monoclinic intermetallic Cu2Au2Zn7 [C2/m] by r2SCAN -> elastic constant (C11) 160 GPa, elastic constant (C12) 83.9 GPa, elastic constant (C13) 92.9 GPa, elastic constant (C22) 176 GPa, elastic constant (C23) 91.8 GPa, elastic constant (C33) 188 GPa
tetragonal intermetallic Zr6ZnIn [P4/mmm] by r2SCAN -> shear modulus 51.2 GPa, Young's modulus 131 GPa, Poisson ratio 0.28, density 7.07 g/cm³, hydrostatic bulk modulus 98.4 GPa, universal anisotropy index 0.53
P-6m2 NbN(10-10) on F-43m ZrCoBi(110) by r2SCAN+rVV10 (remark: this method failed a lab check: work of separation) -> work of separation 2.23 J/m²
orthorhombic cesium beryllium scandium telluride (CsBeScTe3) [Cmcm] by r2SCAN+rVV10 -> hole mass (along a) 0.15 m_e, hole mass (along c) 0.90 m_e, hole mass (along b) 3.8 m_e